DFT results

formula & symmetry & method & result \\
\hline
Er$_{3}$Ni$_{2}$Sb$_{3}$O$_{14}$ & C2, no. 5 & r²SCAN+U & conventional cell volume 524.9 Å³; number of formula units Z 2 \\
Ta$_{2}$TiVC$_{4}$ (tantalum titanium vanadium carbide) & C2/m, no. 12 & PET-OMAD-S (machine-learned potential) & cell volume (Z = 2) 162.4 Å³ \\
Ta17Zn5 & P2/m & GGA-PBEsol & conventional cell volume 372.0 Å³; number of formula units Z 1 \\
W$_{3}$Te$_{2}$Se$_{4}$ & P3m1, no. 156 & r²SCAN+rVV10 & unit cell volume (9 atoms) 206.2 Å³ \\
MgTaB$_{4}$ (magnesium tantalum boride) & P6/mmm, no. 191 & GGA-PBE & cell volume V 56.70 Å³; number of atoms in the cell 6 \\
ScNb$_{3}$C$_{2}$P$_{2}$ & P3m1, no. 156 & r²SCAN+rVV10+SOC & volume of the conventional unit cell (8 atoms) 111.2 Å³ \\
Co-Ni-Pt compound Co$_{8}$NiPt & P3m1, no. 156 & PET-OMat-S (machine-learned potential) & volume of the unit cell 115.0 Å³; number of atoms in the cell 10 \\
LaYGa$_{2}$O$_{6}$ (lanthanum yttrium gallium oxide) & Fm$\bar{3}$m, no. 225 & MACE-MPA-0 (machine-learned potential) & unit cell volume 466.9 Å³; number of atoms in the cell 40 \\
CaZn$_{3}$O$_{4}$ (calcium zinc oxide) & R$\bar{3}$m, no. 166 & rigid-ion Morse (force field) & unit cell volume (hexagonal axes, 24 atoms) 242.7 Å³; volume per atom 10.11 Å³ \\
Ba$_{4}$Ge$_{3}$S$_{9}$Cl$_{2}$ & P6$_{3}$, no. 173 & rev-vdW-DF2 & unit cell volume 1000 Å³; number of formula units Z 2; volume per atom 27.79 Å³ \\
Cs2NiAs2 & Cmcm & GGA-PBE & unit cell volume (Z = 4) 669.4 Å³ \\
Cs-Mg-Pt-Bi compound CsMgPt$_{5}$Bi$_{2}$ & P4/mmm, no. 123 & r²SCAN+rVV10 & unit cell volume 205.4 Å³; number of atoms in the cell 9 \\